monoclinic ordered Ba0.5Sr1.5EuMgSi2O8 in P2/c by r2SCAN -> heat of formation -3.2 eV per atom
monoclinic Cd3Mg3SSe5 in Cm by PBEsol+D3 (remark: doubtful: it includes the strain energy of another functional's geometry) -> heat of formation -0.9 eV per atom
CsAgThS3 in Cmcm by r²SCAN+rVV10 -> heat of formation -1.7 eV per atom
orthorhombic Ta-V-W compound TaV2W3 in Amm2 by PET-OMAD-S (machine-learned potential) -> heat of formation -0.1 eV per atom
trigonal yttrium hafnium nitride (YHf2N3) in P-3m1 by r2SCAN -> heat of formation -1.9 eV per atom
orthorhombic mercury bismuth arsenide (HgBiAs) in Cmcm by r²SCAN+rVV10 -> heat of formation 0.0 eV per atom
monoclinic disodium octaborate (Na2B8O13) in P2_1/c by PBE -> heat of formation -2.4 eV per atom; vs measured: formation enthalpy = -5902.8 kJ/mol (298 K)
monoclinic thallium rhodium tin oxide (Tl2Rh2SnO6) in C2/m by r2SCAN -> heat of formation -1.1 eV per atom
Tm2V2O7 in Fd-3m by r2SCAN -> heat of formation -3.3 eV per atom
tetragonal AsBr2Ca3I in P4/mmm by rMS-RPBEl -> heat of formation -1.7 eV per atom
monoclinic Ga2In2N3Sb in Pm by r2SCAN -> heat of formation 0.0 eV per atom
orthorhombic yttrium lutetium tantalum oxide (YLu2TaO7) in Cmcm by r²SCAN+D3(BJ) (remark: doubtful: it includes the strain energy of another functional's geometry) -> heat of formation -3.7 eV per atom